Calculated properties

When Sr2DyNbO6 [P21/c] is calculated with r²SCAN, the mean Bader basin volume (Sr) is 16.5 Å³, the mean Bader basin volume (Dy) is 13.1 Å³, the mean Bader basin volume (Nb) is 8.8 Å³ and the mean Bader basin volume (O) is 14.3 Å³.
When Ni3C (trinickel carbide) [R-3c] is calculated with r²SCAN, the mean Bader basin volume (Ni) is 10.2 Å³ and the mean Bader basin volume (C) is 7.6 Å³.
When Y3ScZn [Cmcm] is calculated with r²SCAN, the mean Bader basin volume (Y) is 24.9 Å³, the mean Bader basin volume (Sc) is 26.1 Å³ and the mean Bader basin volume (Zn) is 31.1 Å³.
We ran r²SCAN on Ni7GeSb2P2 [I4/mmm] and found that its mean Bader basin volume (Ni) is 11.8 Å³, its mean Bader basin volume (Ge) is 12.9 Å³, its mean Bader basin volume (Sb) is 21.7 Å³ and its mean Bader basin volume (P) is 17.4 Å³.
We ran r²SCAN on PtS2 (platinum disulphide) [Fd-3m] and found that its mean Bader basin volume (Pt) is 15.9 Å³ and its mean Bader basin volume (S) is 23.3 Å³.
When CaRuN3 [P2/m] is calculated with r²SCAN, the mean Bader basin volume (Ca) is 11.9 Å³, the mean Bader basin volume (Ru) is 15.9 Å³ and the mean Bader basin volume (N) is 11.9 Å³.
When Sc3Ni7Al2 [R-3m] is calculated with r²SCAN, the mean Bader basin volume (Sc) is 11.0 Å³, the mean Bader basin volume (Ni) is 16.4 Å³ and the mean Bader basin volume (Al) is 7.3 Å³.
When PuP4O12 [C2/m] is calculated with r²SCAN+U, the mean Bader basin volume (Pu) is 15.1 Å³, the mean Bader basin volume (P) is 2.8 Å³ and the mean Bader basin volume (O) is 16.0 Å³.
When CuMgScS3 [P21/m] is calculated with r²SCAN, the mean Bader basin volume (Cu) is 11.9 Å³, the mean Bader basin volume (Mg) is 6.3 Å³, the mean Bader basin volume (Sc) is 10.0 Å³ and the mean Bader basin volume (S) is 26.4 Å³.
We ran r²SCAN on BaSr2 [Cmcm] and found that its mean Bader basin volume (Ba) is 55.3 Å³ and its mean Bader basin volume (Sr) is 57.6 Å³.
We ran r²SCAN+rVV10 on SrPbSnBr6 [P42nm] and found that its mean Bader basin volume (Sr) is 19.8 Å³, its mean Bader basin volume (Pb) is 25.5 Å³, its mean Bader basin volume (Sn) is 23.6 Å³ and its mean Bader basin volume (Br) is 43.1 Å³.
We ran r²SCAN on RbTl3(SeO4)2 [P-3m1] and found that its mean Bader basin volume (Rb) is 24.6 Å³, its mean Bader basin volume (Tl) is 30.7 Å³, its mean Bader basin volume (Se) is 8.3 Å³ and its mean Bader basin volume (O) is 16.9 Å³.
When BaC4O4 (barium squarate) [I4/mcm] is calculated with r²SCAN, the mean Bader basin volume (Ba) is 24.5 Å³, the mean Bader basin volume (C) is 7.4 Å³ and the mean Bader basin volume (O) is 17.1 Å³.
We ran r²SCAN+rVV10 on BiCdI [P21/m] and found that its mean Bader basin volume (Bi) is 39.4 Å³, its mean Bader basin volume (Cd) is 25.2 Å³ and its mean Bader basin volume (I) is 42.5 Å³.
When TiWCr4 [F-43m] is calculated with r²SCAN, the mean Bader basin volume (Ti) is 9.6 Å³, the mean Bader basin volume (W) is 19.0 Å³ and the mean Bader basin volume (Cr) is 12.4 Å³.
When RuZn7 [Fm-3m] is calculated with r²SCAN, the mean Bader basin volume (Ru) is 17.8 Å³ and the mean Bader basin volume (Zn) is 13.2 Å³.